Simulation summary

Compound	Symmetry	Theory	Result
Pt6CuIn	P4/mmm	r²SCAN	mean Bader charge (Pt) -0.28 e; mean Bader charge (Cu) 0.51 e; mean Bader charge (In) 1.17 e
AlNi9Si2	P4/mmm	r²SCAN	mean Bader charge (Ni) -0.33 e; mean Bader charge (Al) 2.06 e; mean Bader charge (Si) 0.46 e